{"formula": "MgCoMnF6", "sg": "No. 163", "xc": "r²SCAN+U", "nearest neighbours (Mg–F) [Å]": 1.98, "nearest neighbours (Co–F) [Å]": 2.04, "nearest neighbours (Mn–F) [Å]": 2.15}